{"formula": "Y₃Pd₂Cu₄", "sg": "C2/m", "xc": "DFT-r2SCAN", "wavelength at the reflectance minimum [nm]": 570, "reflectance at the dip minimum [%]": 46}
{"formula": "LaIrGa", "sg": "P6₃/mmc", "xc": "DFT-r2SCAN", "wavelength at the reflectance minimum [nm]": 660, "reflectance at the dip minimum [%]": 46}
{"formula": "La₂Rh₃CuSn₄", "sg": "P4̄m2", "xc": "DFT-r2SCAN", "wavelength at the reflectance minimum [nm]": 390, "reflectance at the dip minimum [%]": 34}
{"formula": "La₂Pd₃PtSn₂", "sg": "P3m1", "xc": "DFT-r2SCAN", "wavelength at the reflectance minimum [nm]": 540, "reflectance at the dip minimum [%]": 33}
{"formula": "BaNbRhAs2", "sg": "I-4m2", "xc": "DFT-r2SCAN", "wavelength at the reflectance minimum [nm]": 700, "reflectance at the dip minimum [%]": 34}
{"formula": "Ca₂ZnAl", "sg": "P4/mmm", "xc": "DFT-r2SCAN", "wavelength at the reflectance minimum [nm]": 630, "reflectance at the dip minimum [%]": 44}
{"formula": "WH", "sg": "P63/mmc", "xc": "DFT-r2SCAN", "wavelength at the reflectance minimum [nm]": 610, "reflectance at the dip minimum [%]": 47}
{"formula": "LaMg₂AgAu₄", "sg": "R3̄m", "xc": "DFT-r2SCAN", "wavelength at the reflectance minimum [nm]": 440, "reflectance at the dip minimum [%]": 58}
{"formula": "PtAlSn", "sg": "F4̄3m", "xc": "DFT-r2SCAN", "wavelength at the reflectance minimum [nm]": 540, "reflectance at the dip minimum [%]": 25}
{"formula": "V₂FeCo₉", "sg": "P4/mmm", "xc": "DFT-r2SCAN", "wavelength at the reflectance minimum [nm]": 480, "reflectance at the dip minimum [%]": 60}
{"formula": "ScRu5Al4", "sg": "P4/mmm", "xc": "DFT-r2SCAN", "wavelength at the reflectance minimum [nm]": 570, "reflectance at the dip minimum [%]": 29}
{"formula": "Ca3NiGa3Ge2", "sg": "P-62m", "xc": "DFT-r2SCAN", "wavelength at the reflectance minimum [nm]": 700, "reflectance at the dip minimum [%]": 52}
{"formula": "Sc₂Pd₃Zn₂", "sg": "C2/m", "xc": "DFT-r2SCAN", "wavelength at the reflectance minimum [nm]": 390, "reflectance at the dip minimum [%]": 33}
{"formula": "SmCuSn", "sg": "P63/mmc", "xc": "DFT-r2SCAN", "wavelength at the reflectance minimum [nm]": 460, "reflectance at the dip minimum [%]": 32}
{"formula": "Sc4Zn3Si", "sg": "R-3m", "xc": "DFT-r2SCAN", "wavelength at the reflectance minimum [nm]": 430, "reflectance at the dip minimum [%]": 48}
{"formula": "Sc2RhAu6", "sg": "C2/m", "xc": "DFT-r2SCAN", "wavelength at the reflectance minimum [nm]": 400, "reflectance at the dip minimum [%]": 47}